Simulation summary

According to r²SCAN, cubic Ti₃AuH₃ (Pm3̄n, No. 223) has a cell volume per atom of 10.4 A^3/atom.
According to r²SCAN, hexagonal Na₂Cd₂GeSn (P6̄m2, No. 187) has a cell volume per atom of 23.6 A^3/atom.
According to PET-MAD-S 1.6 (machine-learned potential), cubic YZrZn₄ (F4̄3m, No. 216) has a cell volume per atom of 17.4 A^3/atom.
According to SCAN+rVV10, cubic Cs₂LiBiCl₆ (Fm3̄m, No. 225) has a cell volume per atom of 28.8 A^3/atom.
According to r²SCAN-L, CaTiNbIr2 (I-4m2) has a cell volume per atom of 20.2 A^3/atom.
At the r²SCAN+U level, cubic Ba₂UMoO₆ (Fm3̄m, No. 225) shows a cell volume per atom of 15.4 A^3/atom.
At the PBEsol level, HfNbF6 (Fm-3m) (+1% biaxial strain in the (111) plane) shows a cell volume per atom of 17.5 A^3/atom.
According to r²SCAN+U, orthorhombic MnGa₂SbO₈ (Cmmm, No. 65) has a cell volume per atom of 10.2 A^3/atom.
At the r²SCAN level, tetragonal magnesium germanide (P4/nmm, No. 129) shows a cell volume per atom of 20.3 A^3/atom.
At the PET-MAD-S 1.6 (machine-learned potential) level, monoclinic Ti₄As₄Te₃Se (C2, No. 5) shows a cell volume per atom of 20.0 A^3/atom.
According to r²SCAN, cubic MgAl₇ (Fm3̄m, No. 225) has a cell volume per atom of 16.6 A^3/atom.
According to r²SCAN+rVV10, monoclinic NaIrCl₆ (C2/c, No. 15) has a cell volume per atom of 23.3 A^3/atom.